Computed values

With r²SCAN, we obtain for CoV10 (No. 12) an E above hull of 8 meV/atom, a cohesive energy Ec of 4.73 eV atom⁻¹, a DOS at EF of 1.09 per eV per atom, a band-structure Sommerfeld coefficient γ_band of 28.4 mJ/(mol K²) and a theoretical density of 6.65 g/cm3. With PBEsol+DMFT, we obtain for Mg3Y3RhPd2 (P-62m) a coefficient of the T-linear term in the electronic heat capacity of 14.130 mJ/(mol K²). Calculations on GaCo3 (No. 221) (under biaxial strain of -1% in the (001) plane) with PBEsol+DMFT yield a coefficient of the T-linear term in the electronic heat capacity of 46.68 mJ/(mol K²). With PBEsol+DMFT, we obtain for CoCr (No. 62) a coefficient of the T-linear term in the electronic heat capacity of 6.728 mJ/(mol K²). With r2SCAN+rVV10, we obtain for a-(ZnO)0.659(Ga2O3)0.136(SiO2)0.205 (remark: a learned potential made the glass) a phonon entropy at 300 K of 2.49 k_B per atom and a ZPVE of 71.7 meV/atom. Calculations on TiTa2NbO8 (C222) with PBEsol+DMFT yield a coefficient of the T-linear term in the electronic heat capacity of 17.81 mJ/(mol K²). With r²SCAN, we obtain for Zn11AuMg (No. 12) an E above hull of 52 meV/atom, a cohesive energy Ec of 1.69 eV atom⁻¹, a DOS at EF of 0.28 per eV per atom, a band-structure Sommerfeld coefficient γ_band of 8.5 mJ/(mol K²), a theoretical density of 7.79 g/cm3 and a formation enthalpy with spin-orbit coupling of -0.050 eV atom⁻¹. Calculations on Ti2ZnN3 (No. 160) with r2SCAN, harmonic, at constant volume yield a harmonic phonon specific heat Cph at 298 K using the r2SCAN functional of 114.6 J/(mol K). With r²SCAN, we obtain for Pd-substituted Au10In3 (8 of 20 Au sites) an excess volume relative to the pure elements of -8.07 %, a heat of formation (ΔH_form) of -0.3246 eV/atom and an energy relative to competing phases of -0.0085 eV/atom. With r²SCAN, we obtain for ZnCa2P2 (No. 36) a lattice vibrational entropy at 50 K of 11.0 J/(mol K), a lattice vibrational entropy at 100 K of 42.5 J/(mol K), a lattice vibrational entropy at 200 K of 103.5 J/(mol K), a lattice vibrational entropy at 298 K of 147.0 J/(mol K), a lattice vibrational entropy at 600 K of 230.5 J/(mol K) and a lattice vibrational entropy at 1000 K of 293.5 J/(mol K). Calculations on Sn2In3Fe2Hf4 (No. 10) with r²SCAN yield an E above hull of 55 meV/atom, a cohesive energy Ec of 4.65 eV atom⁻¹, a DOS at EF of 0.33 per eV per atom, a band-structure Sommerfeld coefficient γ_band of 8.6 mJ/(mol K²), a theoretical density of 10.55 g/cm3 and a formation enthalpy with spin-orbit coupling of -0.245 eV atom⁻¹. Calculations on Fe2MnRbCl8 (No. 12) with r2SCAN+U+rVV10 yield an E above hull of 73 meV/atom, a DOS at EF of 0.57 per eV per atom, a band-structure Sommerfeld coefficient γ_band of 16.1 mJ/(mol K²) and a theoretical density of 2.74 g/cm3.